Calculated properties

Q: What does r2SCAN+rVV10 give for Tl2CuBr3Cl (Immm)?
A: The energy above hull is 21 meV/atom, the cohesive energy is 2.88 eV/atom, the states at Fermi level is 0.15 per eV per atom, the unenhanced Sommerfeld coefficient is 2.45 mJ/(mol K²), the density is 6.29 g/cm³ and the formation energy with spin-orbit coupling is -0.741 eV/atom.

Q: What does r2SCAN give for Mo₂AlSi₃ (#1)?
A: The energy above hull is 0.0 meV/atom, the cohesive energy is 5.26 eV/atom, the states at Fermi level is 0.32 per eV per atom, the unenhanced Sommerfeld coefficient is 4.50 mJ/(mol K²) and the density is 6.11 g/cm³.

Q: What does r2SCAN give for Sc₄CuC₂S (#187)?
A: The energy above hull is 95 meV/atom, the cohesive energy is 5.71 eV/atom, the states at Fermi level is 0.41 per eV per atom, the unenhanced Sommerfeld coefficient is 7.68 mJ/(mol K²) and the density is 3.99 g/cm³.

Task: estimate the r2SCAN result for MgPt9Ga2 (P4/mmm).
Answer: energy above hull 14 meV/atom, cohesive energy 5.39 eV/atom, states at Fermi level 0.72 per eV per atom, unenhanced Sommerfeld coefficient 20.3 mJ/(mol K²), density 17.71 g/cm³ and formation energy with spin-orbit coupling -0.482 eV/atom

Q: What does r2SCAN give for MgTiPd₆ (#123)?
A: The energy above hull is 0.0 meV/atom, the cohesive energy is 4.46 eV/atom, the states at Fermi level is 0.77 per eV per atom, the unenhanced Sommerfeld coefficient is 14.56 mJ/(mol K²) and the density is 9.85 g/cm³.

Q: What does r2SCAN give for Fe₃Pt₅ (#65)?
A: The energy above hull is 1 meV/atom, the cohesive energy is 5.62 eV/atom, the states at Fermi level is 0.42 per eV per atom, the unenhanced Sommerfeld coefficient is 7.92 mJ/(mol K²), the density is 16.57 g/cm³ and the formation energy with spin-orbit coupling is -0.299 eV/atom.

Q: What does r2SCAN give for Sr3Pt7Au2 (R-3m)?
A: The energy above hull is 0.0 meV/atom, the cohesive energy is 5.11 eV/atom, the states at Fermi level is 0.56 per eV per atom, the unenhanced Sommerfeld coefficient is 16.0 mJ/(mol K²), the density is 14.16 g/cm³ and the formation energy with spin-orbit coupling is -0.746 eV/atom.

Task: estimate the r2SCAN result for Mg₄ZnGa₂ (#63).
Answer: energy above hull 98 meV/atom, cohesive energy 2.06 eV/atom, states at Fermi level 0.31 per eV per atom, unenhanced Sommerfeld coefficient 5.11 mJ/(mol K²) and density 3.66 g/cm³

Q: What does r2SCAN give for CrAu₁₄Al (#38)?
A: The energy above hull is 29 meV/atom, the cohesive energy is 3.50 eV/atom, the states at Fermi level is 0.30 per eV per atom, the unenhanced Sommerfeld coefficient is 11.2 mJ/(mol K²), the density is 16.95 g/cm³ and the formation energy with spin-orbit coupling is -0.066 eV/atom.

Q: What does r2SCAN give for UPd₂Ga (#62)?
A: The energy above hull is 2 meV/atom, the cohesive energy is 4.74 eV/atom, the states at Fermi level is 0.56 per eV per atom, the unenhanced Sommerfeld coefficient is 5.32 mJ/(mol K²), the density is 11.49 g/cm³ and the formation energy with spin-orbit coupling is -0.612 eV/atom.
When it is measured, the Sommerfeld coefficient is 172 mJ/(mol K²) (YPd2Si type, low-temperature C/T, lowest T or extrapolated to 0 K).

Task: estimate the r2SCAN result for NiZn₄ (#87).
Answer: energy above hull 49 meV/atom, cohesive energy 2.25 eV/atom, states at Fermi level 0.23 per eV per atom, unenhanced Sommerfeld coefficient 2.65 mJ/(mol K²) and density 8.28 g/cm³

Q: What does r2SCAN give for Ti₄AlC₂ (#63)?
A: The energy above hull is 75 meV/atom, the cohesive energy is 6.08 eV/atom, the states at Fermi level is 0.44 per eV per atom, the unenhanced Sommerfeld coefficient is 7.35 mJ/(mol K²) and the density is 4.36 g/cm³.

Q: What does r2SCAN give for Y₄NiIr₂ (#166)?
A: The energy above hull is 12 meV/atom, the cohesive energy is 5.76 eV/atom, the states at Fermi level is 0.48 per eV per atom, the unenhanced Sommerfeld coefficient is 7.91 mJ/(mol K²), the density is 8.52 g/cm³ and the formation energy with spin-orbit coupling is -0.698 eV/atom.

Q: What does r2SCAN+U give for MnFeO₄ (#13)?
A: The energy above hull is 125 meV/atom, the states at Fermi level is 0.23 per eV per atom, the unenhanced Sommerfeld coefficient is 3.18 mJ/(mol K²) and the density is 5.08 g/cm³.

Q: What does r2SCAN give for CaGeSi (R-3m)?
A: The energy above hull is 21 meV/atom, the cohesive energy is 4.03 eV/atom, the states at Fermi level is 0.17 per eV per atom, the unenhanced Sommerfeld coefficient is 1.23 mJ/(mol K²) and the density is 3.37 g/cm³.

Task: estimate the r2SCAN result for Ca2AuZn2P3 (P63/mmc).
Answer: energy above hull 23 meV/atom, cohesive energy 3.47 eV/atom, states at Fermi level 0.06 per eV per atom, unenhanced Sommerfeld coefficient 1.20 mJ/(mol K²), density 5.22 g/cm³ and formation energy with spin-orbit coupling -0.894 eV/atom

Task: estimate the r2SCAN result for HfCoBN (#129).
Answer: energy above hull 117 meV/atom, cohesive energy 6.55 eV/atom, states at Fermi level 0.47 per eV per atom, unenhanced Sommerfeld coefficient 4.44 mJ/(mol K²), density 11 g/cm³ and formation energy with spin-orbit coupling -1.026 eV/atom

Q: What does r2SCAN give for Ti3SiN4 (Pm-3m)?
A: The energy above hull is 467 meV/atom, the cohesive energy is 6.00 eV/atom, the states at Fermi level is 0.44 per eV per atom, the unenhanced Sommerfeld coefficient is 8.40 mJ/(mol K²) and the density is 5.00 g/cm³.

Task: estimate the r2SCAN result for La₂Rh₃PdP₄ (#115).
Answer: energy above hull 21 meV/atom, cohesive energy 5.38 eV/atom, states at Fermi level 0.48 per eV per atom, unenhanced Sommerfeld coefficient 11.3 mJ/(mol K²) and density 7.87 g/cm³

Task: estimate the r2SCAN+rVV10 result for K₂TlTeS (#11).
Answer: energy above hull 28 meV/atom, cohesive energy 2.87 eV/atom, states at Fermi level 0.12 per eV per atom, unenhanced Sommerfeld coefficient 1.40 mJ/(mol K²), density 4.44 g/cm³ and formation energy with spin-orbit coupling -0.913 eV/atom

Q: What does r2SCAN+rVV10 give for La4SeS3 (Cmmm)?
A: The energy above hull is 4 meV/atom, the cohesive energy is 6.02 eV/atom, the states at Fermi level is 0.54 per eV per atom, the unenhanced Sommerfeld coefficient is 10.16 mJ/(mol K²) and the density is 5.84 g/cm³.

Q: What does r2SCAN give for CaYAu₄Zn₂ (#123)?
A: The energy above hull is 106 meV/atom, the cohesive energy is 3.44 eV/atom, the states at Fermi level is 0.40 per eV per atom, the unenhanced Sommerfeld coefficient is 7.60 mJ/(mol K²), the density is 11.14 g/cm³ and the formation energy with spin-orbit coupling is -0.583 eV/atom.

Q: What does r2SCAN give for Co₂Ni₆Pt (#12)?
A: The energy above hull is 29 meV/atom, the cohesive energy is 4.81 eV/atom, the states at Fermi level is 0.92 per eV per atom, the unenhanced Sommerfeld coefficient is 19.44 mJ/(mol K²), the density is 10.97 g/cm³ and the formation energy with spin-orbit coupling is -0.023 eV/atom.

Task: estimate the r2SCAN result for Zr₂(PO₄)₃ (#167).
Answer: energy above hull 61 meV/atom, cohesive energy 6.07 eV/atom, states at Fermi level 0.48 per eV per atom, unenhanced Sommerfeld coefficient 19.4 mJ/(mol K²) and density 2.92 g/cm³

Task: estimate the r2SCAN result for La₂MnPd₃Sb₄ (#115).
Answer: energy above hull 48 meV/atom, cohesive energy 4.24 eV/atom, states at Fermi level 0.29 per eV per atom, unenhanced Sommerfeld coefficient 6.9 mJ/(mol K²), density 8.15 g/cm³ and formation energy with spin-orbit coupling -0.875 eV/atom

Task: estimate the r2SCAN result for FeNi14Rh (Amm2).
Answer: energy above hull 32 meV/atom, cohesive energy 4.71 eV/atom, states at Fermi level 1.02 per eV per atom, unenhanced Sommerfeld coefficient 38.4 mJ/(mol K²) and density 9.34 g/cm³

Task: estimate the r2SCAN result for MgPdCuAu (#216).
Answer: energy above hull 44 meV/atom, cohesive energy 3.68 eV/atom, states at Fermi level 0.33 per eV per atom, unenhanced Sommerfeld coefficient 3.08 mJ/(mol K²), density 10.84 g/cm³ and formation energy with spin-orbit coupling -0.408 eV/atom

Q: What does r2SCAN+rVV10 give for SnNb2Te4 (P21/c)?
A: The energy above hull is 0.0 meV/atom, the cohesive energy is 4.38 eV/atom, the states at Fermi level is 0.03 per eV per atom, the unenhanced Sommerfeld coefficient is 0.49 mJ/(mol K²), the density is 6.89 g/cm³ and the formation energy with spin-orbit coupling is -0.511 eV/atom.

Q: What does r2SCAN give for Sc₂Pt₂Sn (#127)?
A: The energy above hull is 35 meV/atom, the cohesive energy is 5.69 eV/atom, the states at Fermi level is 0.51 per eV per atom, the unenhanced Sommerfeld coefficient is 6.00 mJ/(mol K²), the density is 10.46 g/cm³ and the formation energy with spin-orbit coupling is -1.134 eV/atom.

Task: estimate the r2SCAN result for Pd₆Pt₂Bi (#12).
Answer: energy above hull 45 meV/atom, cohesive energy 4.35 eV/atom, states at Fermi level 0.97 per eV per atom, unenhanced Sommerfeld coefficient 20.70 mJ/(mol K²), density 14.32 g/cm³ and formation energy with spin-orbit coupling -0.062 eV/atom

Task: estimate the r2SCAN+rVV10 result for Y₄GeBiTe₂ (#10).
Answer: energy above hull 17 meV/atom, cohesive energy 5.04 eV/atom, states at Fermi level 0.26 per eV per atom, unenhanced Sommerfeld coefficient 4.96 mJ/(mol K²), density 6.43 g/cm³ and formation energy with spin-orbit coupling -1.403 eV/atom

Q: What does r2SCAN give for ordered BaMg₂.₅Zn₂.₅ (#47)?
A: The energy above hull is 24 meV/atom, the cohesive energy is 1.81 eV/atom, the states at Fermi level is 0.55 per eV per atom, the unenhanced Sommerfeld coefficient is 7.80 mJ/(mol K²) and the density is 4.16 g/cm³.